1. hexagonal Bi₂MgSc₆ [#189]: r²SCAN ε_2 at 0.5 eV excluding the intraband (Drude) term 54, ε_2 at 0.75 eV excluding the intraband (Drude) term 26, ε_2 at 1 eV excluding the intraband (Drude) term 17, ε_2 at 1.25 eV excluding the intraband (Drude) term 19, ε_2 at 1.5 eV excluding the intraband (Drude) term 22, ε_2 at 2 eV excluding the intraband (Drude) term 11